Crystal  Space group  System  Theory  Remark  Largest atomic spin magnetic moment [μ_B]  lab value
CCr$_{2}$N  No. 123  -  HSE  -  2.341  -
VMoSSeTe2  P3m1  2 + 2 superlattice  HSE  -  1.167  -
F$_{4}$FeKNa  No. 107  -  PBE+U  -  3.621  -
Al$_{2}$Fe$_{4}$VW  No. 123  1 + 1 superlattice  GGA-PBEsol  -  0.232  -
Cr2Si2Te5S  -  sheet  HSE  -  3.410  -
MoReTe$_{4}$  No. 187  at 2 GPa  rev-vdW-DF2  doubtful  0.272  -
Mn$_{2}$O$_{8}$SSe  No. 38  spins ferromagnetic  PBE0  -  4.610  -
Ba$_{2}$F$_{2}$Fe$_{2}$OS$_{2}$  No. 139  -  GGA-PBEsol  -  3.294  -
CoNiBr4  P2/m  sheet, 2 layers  rev-vdW-DF2  -  2.373  -
calcite-type ferric borate  -  -  revPBE  -  3.768  ordered moment 4.7 μB (for Fe, 77 K)
Al$_{2}$As$_{4}$GaTi  No. 115  -  rVV10  -  0.720  -
Na3CrF6  P21/c  -  PBE+U  -  2.910  -
BaVO3  P1  -  r²SCAN  -  1.680  -